## CoGeNi, (101̄0)-oriented film, with a thickness of about 11 Å, orientation given in the ordered crystal's own axes
PBEsol+DMFT results
Sommerfeld coefficient γ: 22.761 mJ/(mol K²)

## TiZrTa2Ge2 (space group I4mm)
PBEsol+DMFT results
Sommerfeld coefficient γ: 7.488 mJ/(mol K²)

## PtRh3Al (space group Imm2)
PBEsol+DMFT results
Sommerfeld coefficient γ: 13.375 mJ/(mol K²)

## TiPt2S3Se3 (space group P3m1)
PBEsol+DMFT results
Sommerfeld coefficient γ: 1.692 mJ/(mol K²)

## Ag₃Ni₅ (space group Cmmm, #65), lattice parameters set to Pd₅Ag₃ values
PBEsol+DMFT results
Sommerfeld coefficient γ: 251.60 mJ/(mol K²)

## Mg8CuAuO10 (space group P4/m)
PBEsol+DMFT results
Sommerfeld coefficient γ: 26.36 mJ/(mol K²)

## As₂CoRuSr (space group I4̄m2, #119)
PBEsol+DMFT results
Sommerfeld coefficient γ: 5.775 mJ/(mol K²)

## Ni₇Pt (space group P6̄m2, #187)
PBEsol+DMFT results
Sommerfeld coefficient γ: 138.08 mJ/(mol K²)

## MoW₂ (space group Fmmm, #69)
PBEsol+DMFT results
Sommerfeld coefficient γ: 3.690 mJ/(mol K²)

## GaNi₂Ti (space group P4/mmm, #123), lattice parameters set to TiNi₂Al values
PBEsol+DMFT results
Sommerfeld coefficient γ: 8.928 mJ/(mol K²)

## Hf₂MnNi (space group Immm, #71)
PBEsol+DMFT results
Sommerfeld coefficient γ: 10.700 mJ/(mol K²)

## La2RhGa4Ge2 (space group I4/mmm)
PBEsol+DMFT results
Sommerfeld coefficient γ: 7.308 mJ/(mol K²)